Calculated properties

Q: What does DFT-r2SCAN give for Ir3Ge4 [Pnma]?
A: The nearest-neighbour Ir–Ge distance is 2.40 Å.

Q: What does r²SCAN+rVV10 give for Sb5O7F [C2/m]?
A: The nearest-neighbour Sb–O distance is 1.95 Å and the nearest-neighbour Sb–F distance is 2.11 Å.